calcium zirconate (010) (Pnma)/palladium(100) (Fm3̄m)
functional: r2SCAN+rVV10
remark: it rests on a soft mode; an idealized interface; this method failed its lab check
inverse interface capacitance with relaxed ions: 0.3 m²/F
added equivalent oxide thickness with relaxed ions: 0.1 Å